With vdW-DF2, we obtain for a neutral missing barium atom in BaMg₂S₃ (space group No. 71) (periodic cell with 30 atoms) (remark: doubtful: the moment doesn't fit the electron count, so bands are partly filled on this k-mesh) a calculated widest gap near the Fermi level of 2.753 eV and a calculated gap between filled and empty levels of 0.000 eV.